Simulation summary

When the (101) surface of Ba2WO5 (Pnma) (ending in 2 O over Ba) is calculated with DFT (r2SCAN), the Δz of surface O (positive away from the slab center) is -0.05 Å.